DFT results

crystal	symmetry	method	permittivity at 633 nm (ε1)	permittivity at 633 nm (ε2)
orthorhombic PtPdFe2	Cmmm	DFT-r2SCAN	-4.0	27